First-principles data

[DFT (r2SCAN)] Mg2TaPd3Sb3 in Cc: non-SOC r2SCAN band gap = 0.47 eV
[DFT (r2SCAN)] In2O4Sr in Fd-3m, calculated at 300 K: phonon frequency at 50% of cumulative κ_lat (grain size 100 nm) = 66 cm⁻¹, phonon frequency at 90% of cumulative κ_lat (grain size 100 nm) = 197 cm⁻¹
[DFT (r2SCAN)] As2BaNiRu in I-4m2: highest As NQR frequency = 15.0 MHz
[r²SCAN+rVV10] Br10IrY6 in P-1: effective electron mass at 10° to the [01−1] direction = 5.6 m0, effective electron mass at 14° to the [1−1−1] direction = 9.4 m0, effective electron mass at 15° to the [111] direction = 15 m0
[r²SCAN+U+rVV10] Cl5MnRb3 in I4/mcm: average on-site harmonic force constant for rubidium = 29 N/m, average on-site harmonic force constant for manganese = 142 N/m, average on-site harmonic force constant for chlorine = 52 N/m
[DFT (PBEsol)] WC-type ZrSe in P-6m2: net magnetic moment μ = 0.0 μ_B/atom
[DFT (r2SCAN)] Cr3NiV4 in Pmmm: interband part of Im ε(ω) at a photon energy of 3 eV = 29, interband part of Im ε(ω) at a photon energy of 5 eV = 9.4
[hybrid DFT (HSE06)] ordered MoSe0.5S1.5 in P-6m2, (0001) slab, outermost layer Se, subsurface Mo, from the bulk band edges: surface EA = 4.3 eV
[r²SCAN+rVV10 with HSE06 band edges] film of Fm-3m ThN(100) on Pbca HfO2(010) (remark: this method failed a lab check: a barrier's change between two metals on one substrate): ΦBn = 1.33 eV, ΦBp = 4.68 eV
[hybrid DFT (HSE06)] B2Ca2CoO6 in C2/m: theoretical Eg^dir = 4.79 eV
[r²SCAN+rVV10 shifted to the HSE06 gap] C11H9NO4 in P-1: long-wavelength index of refraction = 1.83, high-frequency dielectric constant ε∞ = 3.33, n at 589 nm = 1.91, Δn (long-wavelength limit) = 0.397, birefringence at 589 nm = 0.497, Abbe no. = 11
[DD-RSH-CAM] Ba2GeSb4S10 in P42/mbc, K on Ba's site: transition level ε(1+/1-) measured from the VBM = 0.46 eV, transition level ε(1+/1-) measured down from the CBM = 1.67 eV
[DFT (r2SCAN)] Hf7O16Sr2 in R-3, calculated at 300 K: lattice thermal conductivity κL = 5.9 W/mK, isotopically pure lattice thermal conductivity = 5.9 W/mK, lattice thermal conductivity κL for 100 nm grains = 3.8 W/mK, thermal diffusivity α (lattice only) = 2.3 mm²/s, CV = 2.57 MJ/(m³ K), heat-capacity-weighted anharmonic linewidth-to-frequency ratio in percent = 2.4
[SevenNet-l3i5+D3(BJ) (machine-learned potential)] C2O6SrZn in R-3 (remark: without LO-TO splitting): top zone-centre optical mode = 1381 cm⁻¹
[DFT (r2SCAN)] Ga2Mg2O5 in P21/m: cell volume per atom = 10 Å³ per atom
[DFT (r2SCAN)] Cu2Ir3Sr in P6/mmm: formation energy = -0.1 eV/atom
[r²SCAN+U] Al5Be4Cu3O16 in P-1: modulus of rigidity = 142 GPa, modulus of elasticity = 352 GPa
[r²SCAN shifted to the HSE06 gap] NpO6Rb5 in C2/m: long-wavelength index of refraction = 1.79, high-frequency dielectric constant ε∞ = 3.22, n at 589 nm = 1.84, Δn (long-wavelength limit) = 0.016, birefringence at 589 nm = 0.018, Abbe no. = 24
[DFT (r2SCAN)] Y4SnGeN2 in P-6m2, neutral Sn vacancy, Sn-rich (remark: Another defect let the crystal relax to a form that is 4 meV per atom lower, so the crystal may be unstable, though in a metal so small a gain may come from the sampling of k-points): unrelaxed formation energy E_f = 2.56 eV
[DFT (r2SCAN)] HfMgNi4 in F-43m: formation energy = -0.4 eV/atom
[PET-OMAD-S (machine-learned potential)] Al4CuIr2 in R-3m, +1.5% [1-100]/[11-20] shear strain: strain energy = 0.710 meV atom⁻¹, shearing stress (τ) = 1.044 GPa
[DFT (LDA)] BaMg5Ga2 in Immm, (010) surface, 12.2 Å film: theoretical Eg = 0.0 eV
[r²SCAN+rVV10 with HSE06 band edges] I-42m Cu2ZnSiTe4(001) with a P-4m2 InGaAs2(001) [zincblende (100)] overlayer: band offset VBM(InGaAs2) − VBM(Cu2ZnSiTe4) = 0.61 eV, band offset CBM(InGaAs2) − CBM(Cu2ZnSiTe4) = 0.29 eV
[r²SCAN+rVV10] amorphous Si0.67La0.2Zr0.13O1.9 (remark: a learned potential made the glass): average Born effective charge of La = 3.94 e, average Born effective charge of O = -1.91 e, average Born effective charge of Si = 3.34 e, average Born effective charge of Zr = 4.55 e
[r²SCAN+rVV10] BaCuSbTe3 in P21/m: elastic tensor component C11 = 47.9 GPa, elastic tensor component C12 = 29.6 GPa, elastic tensor component C13 = 24.2 GPa, elastic tensor component C22 = 78.3 GPa, elastic tensor component C23 = 15.7 GPa, elastic tensor component C33 = 66.4 GPa
[r²SCAN+rVV10 with HSE06 band edges] BaBr6Th in Pmma, potassium atom occupying a barium lattice site (remark: further charges may be stable): number of unpaired electrons in the 0 charge state = 1, number of unpaired electrons in the -1 charge state = 0.00
[DFT (r2SCAN)] Al2PdTi3 in Cmmm: magnon bandwidth = 509 meV, maximum spin wave speed c_max = 17 km/s
[HSE06 with spin–orbit coupling] Cu2MgS8Sn3 in R-3m: intrinsic carrier density at 900 K = 3.9e+16 cm^-3
[r²SCAN+rVV10] Bi3InTe6 in R3m: one-dimensional r.m.s. amplitude of vibration of bismuth atoms at 298 K = 0.119 angstrom, one-dimensional r.m.s. amplitude of vibration of indium atoms at 298 K = 0.148 angstrom, one-dimensional r.m.s. amplitude of vibration of tellurium atoms at 298 K = 0.114 angstrom
[hybrid DFT (HSE06)] α-quartz O2Si in P3221, sulfur-magnesium pair (S_O–Mg_Si) (remark: Mg_Si–S_O(+3) has rearranged away from the named sites; Mg_Si–S_O(+3) may not be converged; the host may rearrange around Mg_Si–S_O(+3)): total magnetic moment in charge state +3 = 1 μB
[DFT (r2SCAN)] HfVGe in P4/nmm, (101) surface, ending in half a plane of Hf over Hf: vacuum work function = 3.5 eV
[r²SCAN+rVV10] amorphous B0.62Ti0.17Si0.15Al0.06O1.66 (remark: a learned potential made the glass): dens. = 2.320 g/cm^3, modulus of elasticity = 42.967 GPa, avg. CN of cations = 3.559, average bond distance = 1.546 angstrom, ΔE_form = -2.756 eV/atom